Q: What does Eliashberg theory (on r2SCAN's linear response, with PBEsol's spin-orbit correction) give for rhombohedral HfN2Sc [R-3m, no. 166]?
A: The λ_ep⟨(ħω)²⟩ in r²SCAN, including any correction for spin–orbit coupling is 979 meV² and the r2SCAN logarithmically averaged phonon energy ħω_log, with the spin-orbit coupling correction if any is 37.6 meV.

Task: estimate the r2SCAN result for Zr2InC MAX phase [P63/mmc].
Answer: λ_ep⟨(ħω)²⟩ in r²SCAN, including any correction for spin–orbit coupling 181 meV² and electron-phonon-coupling-weighted log-average phonon energy 21.6 meV